DFT results

When SiSn (P-6m2) is calculated with PET-OMAD-S (machine-learned potential), the unit-cell volume is 107.4 Å³ and the number of atoms in the cell is 4. We ran HSE12s on beta-tin (I41/amd) and found that its unit-cell volume (4 atoms) is 109.3 Å³. We ran r2SCAN+rVV10 on KLuHf2O6 (C2/m) and found that its unit-cell volume is 640.8 Å³ and its number of formula units Z is 4. We ran DFT-PBEsol on V8Ru (I4/mmm) and found that its unit-cell volume (Z = 2) is 232.3 Å³. When YCd2PO6 (R-3) is calculated with DFT-HSE06, the unit-cell volume (hexagonal axes) is 334.1 Å³ and the number of atoms in the cell is 30. We ran DFT-HSE06 on Sc2GeS (I41/amd) and found that its unit-cell volume is 309.8 Å³ and its number of formula units Z is 4. We ran optB88-vdW on perovskite lanthanum rhodate and found that its unit-cell volume (20 atoms) is 254.4 Å³. We ran DFT-r2SCAN on Pr2Ni2Cd (P4/mbm) and found that its unit-cell volume (Z = 2) is 217.9 Å³. When LaZrCo2Si2 (P-3m1) is calculated with vdW-DF2, the unit-cell volume is 112.9 Å³, the number of atoms in the cell is 6 and the volume per atom is 18.81 Å³. We ran SevenNet-l3i5 (machine-learned potential) on HfTi3O8 (Pm) and found that its unit-cell volume (12 atoms) is 216.3 Å³. When PtGaO2 (R-3m) is calculated with DFT-r2SCAN, the unit-cell volume (hexagonal axes) is 134.4 Å³ and the number of atoms in the cell is 12. We ran PET-MAD-S 1.6 (machine-learned potential) on Hg2Zn8S2Te5Se3 (C2) and found that its unit-cell volume is 1043 Å³ and its number of formula units Z is 2. When In2Al (C2/m) is calculated with SOGGA11, the unit-cell volume is 299.0 Å³ and the number of atoms in the cell is 12. We ran PBE+U on Li3V3ZnO8 (C2/m) and found that its unit-cell volume is 297.0 Å³ and its number of atoms in the cell is 30. When lutetium molybdate (P-421m) is calculated with DFT-r2SCAN, the unit-cell volume (34 atoms) is 551.1 Å³ and the volume per atom is 16.21 Å³. When Y3Pd5 (Cmcm) is calculated with DFT-r2SCAN, the unit-cell volume (Z = 4) is 629.1 Å³.